First-principles data

formula  symmetry  method  remark  result
TiV  Pm-3m  DFT-PBEsol  not the ground state; doubtful  cell volume V (2 atoms) 29.24 Å³
rhombohedral Sb$_2$Se$_2$Te  R3m  PBE+D3(BJ)  -  cell volume V (hexagonal axes) 415.9 Å³; number of formula units Z 3
rock salt YN  -  MS-B86bl  -  cell volume V (Z = 4) 118.4 Å³
rhombohedral Sr$_2$CN$_2$O  R$\bar{3}$m  MACE-MPA-0 (machine-learned potential)  -  cell volume V (hexagonal axes) 314.3 Å³; number of formula units Z 3